First-principles data

tetragonal CaPb3Cl4F4 (space group P4mm) by r2SCAN → atomic volume 19.6 Å3/atom